DFT results

[DFT-r2SCAN] Ta3Mo13 in Amm2: formation energy = -0.09 eV per atom
[r²SCAN+rVV10] platinum telluride Pt2Te in Cmcm: ε_2 at 0.5 eV excluding the intraband (Drude) term = 68, ε_2 at 0.75 eV excluding the intraband (Drude) term = 59, ε_2 at 1 eV excluding the intraband (Drude) term = 49, ε_2 at 1.25 eV excluding the intraband (Drude) term = 34, ε_2 at 1.5 eV excluding the intraband (Drude) term = 26, ε_2 at 2 eV excluding the intraband (Drude) term = 19
[DFT-HSE06] TaMoS4 in Cmm2: calculated monolayer bandgap E_g = 0.70 eV
[DFT-r2SCAN] intermetallic NiAl2 in I4/mcm: unit-cell edge length a = 5.811 Å, c-axis length = 4.824 Å, theoretical density = 4.594 g/cm^3, average nearest-neighbour interatomic distance = 2.451 Å